DFT results

1. GeS2 [I41/amd]: HISS lowest optical phonon at the zone centre (negative if imaginary) -257.8 cm⁻¹
2. RuPd2Si4 [R-3m]: DFT (LDA) density of states within about 0.2 eV of the Fermi level 0.366 states/eV per atom
3. MgBe2N2 (magnesium beryllium nitride) [#164], electrons: HSE06 with spin–orbit coupling highest power factor over relaxation time (300 K) 17 ×10¹⁰ W/(m K² s), highest power factor over relaxation time (600 K) 41 ×10¹⁰ W/(m K² s), highest power factor over relaxation time (900 K) 68 ×10¹⁰ W/(m K² s)
4. Y2ScCu6 intermetallic [#191]: DFT-r2SCAN states at the Fermi level 0.61 per eV per atom
5. Y5AgAu4 [P4/mmm]: DFT-r2SCAN reflectance (450 nm) 31 %, reflectance (550 nm) 34 %, reflectance (633 nm) 52 %, reflectance (650 nm) 56 %
6. NdOPZn [#166], temperature: 300 K: DFT-r2SCAN lattice thermal conductivity within one 100 nm grain (a) 6.2 W/(m K), lattice thermal conductivity within one 100 nm grain (b) 6.2 W/(m K), lattice thermal conductivity within one 100 nm grain (c) 2.7 W/(m K)
7. MoFePt6 [P4/mmm]: DFT-r2SCAN nearest neighbours (Mo–Pt) 2.76 Å, nearest neighbours (Pt–Pt) 2.76 Å, nearest neighbours (Fe–Pt) 2.77 Å
8. Tl2NiVF6 (thallium nickel vanadium fluoride) [#225]: r²SCAN+U magnetisation 0.41 T
9. CsTl2InCl6 (cesium thallium indium chloride) [#146], keeping the CsK2InCl6 lattice: PET-OMat-S (machine-learned potential) lowest optical phonon at the zone centre (negative if imaginary) 26.86 cm⁻¹
10. ordered Cs2S0.5Se0.5 [#123]: DFT-PBEsol static permittivity 7.0
11. CaGe (calcium germanide) [#63]: DFT-r2SCAN density of states within about 0.2 eV of the Fermi level 0.365 states/eV per atom
12. orthorhombic perovskite LaO3Tm, La vacancy (VLa), Δμ at the growth limit of lowest defect ΔHf: r²SCAN with HSE06 band edges formation energy with Fermi level at valence band top (charge +3) 2.89 eV, formation energy with Fermi level at valence band top (charge +1) 3.46 eV, formation energy with Fermi level at valence band top (charge 0) 5.39 eV, formation energy with Fermi level at valence band top (charge -1) 5.93 eV, formation energy with Fermi level at valence band top (charge -2) 7.25 eV, formation energy with Fermi level at valence band top (charge -3) 8.78 eV
13. K2ThW3O12 (potassium thorium tungsten oxide) [#166]: DFT-r2SCAN energy above hull 93 meV/atom, cohesive energy 6.23 eV/atom, density 5.84 g/cm³, formation energy with spin-orbit coupling -2.579 eV/atom
14. ZrZn4 [Fm-3m]: DFT-r2SCAN bulk modulus 101 GPa
15. RhCo4Ga5 [P4/mmm], +0.5% uniaxial strain along [001]: DFT-PBEsol density of states within about 0.2 eV of the Fermi level 0.555 states/eV per atom, spin polarisation near the Fermi level 21.44 %, largest spin moment on one atom 0.186 μB, energy relative to the unstrained cell 0.202 meV/atom, uniaxial stress, positive in tension 0.715 GPa
16. C3FeO3S [#2]: r²SCAN+rVV10 nearest neighbours (C–O) 1.14 Å, nearest neighbours (Fe–C) 1.76 Å, nearest neighbours (S–S) 2.02 Å
17. Ir (111) [Fm-3m] deposited on AgScO2 (0001) [R-3m], fit 3: r²SCAN+rVV10 (remark: this method failed a lab check: work of separation) work of separation 2.16 J/m²
18. MgCo2In5 [P42/m]: DFT-r2SCAN energy of formation -0.06 eV/atom
19. Co2RuIr intermetallic [#119]: DFT-r2SCAN mean Bader basin volume (Co) 10.0 Å³, mean Bader basin volume (Ru) 13.8 Å³, mean Bader basin volume (Ir) 16.2 Å³
20. Sr2Au2Al3 intermetallic [#12]: DFT-r2SCAN elastic constant (C46) -1.1 GPa
21. F-43m SiC(110) on P42/mnm GeO2(110): r²SCAN+rVV10 work of separation 1.05 J/m², shortest distance across 1.75 Å, interface dipole -0.65 eV
22. I4/m Ti4O5(101) on I41/amd TiO2(101): r²SCAN+rVV10 (remark: this method failed a lab check: work of separation) work of separation 2.63 J/m²
23. Sc6NpO12 [R-3]: DFT-r2SCAN sizes of spin moments (with spin-orbit coupling, Np) 0.93 μB, net spin moment (with spin-orbit coupling) 0.94 μB per formula unit
24. BaLi2GeS4 [I-42m]: DFT-PBEsol volume 22.0 Å³/atom